theta-Al2O3, point defect Cl_O, 4i site at (0.16, 0, 0.61), under the growth conditions most favorable for the defect; r2SCAN with HSE06 band edges (remark: further charges may be stable); defect formation energy ΔH_D,q (q = +1, E_F = E_V): -2.17 eV
C4H7ClN2Na2O4S (Imma), point defect V_C, 8h position, fractional coordinates 0, 0.18, 0.28, at the chemical potentials of the compound's decomposition products; r2SCAN+rVV10 with HSE06 band edges; defect formation energy ΔH_D,q (q = +1, E_F = E_V): 2.26 eV; defect formation energy ΔH_D,q (q = 0, E_F = E_V): 2.90 eV; defect formation energy ΔH_D,q (q = -1, E_F = E_V): 4.43 eV; defect formation energy ΔH_D,q (q = -2, E_F = E_V): 7.48 eV